[r²SCAN shifted to the HSE06 gap] CuTaO3 in C2/m, no. 12: lowest photon energy with direct absorption coefficient α_dir ≥ 1 μm⁻¹ = 2.93 eV, theoretical offset of the absorption onset above the band gap = 0.05 eV, direct absorption coefficient at 589 nm = 0.00 per μm, maximum theoretical PV efficiency for a 0.5-micrometer-thick absorber (direct absorption only) = 4.9 %
[DFT (r2SCAN)] ordered ZrGe0.25Si0.75 in Pm, no. 6: shortest Si–Si distance = 2.47 Å, nearest-neighbour bond length d(Ge–Si) = 2.54 Å, nearest-neighbour bond length d(Zr–Si) = 2.73 Å
[DFT (r2SCAN)] Gd3MnGaS7 in P63, no. 173: pressure derivative of the band gap = -14.8 meV/GPa, theoretical dE_g/d ln V = 0.92 eV, theoretical hydrostatic deformation potential of the lowest direct gap (dE/d ln V) = 0.81 eV, logarithmic volume derivative of the magnetic moment = 0.04, bulk modulus = 62.1 GPa
[r²SCAN+rVV10] Hg3Ga2Se6 in R3: ρ_calc = 6.76 g/cc, formation energy with respect to competing phases = 52 meV per atom, E_coh = 2.65 eV per atom